First-principles data

VRuFe4 (F-43m), on the lattice of TaRuFe4 by DFT-PBEsol (remark: doubtful) → net moment 0.96 μB per atom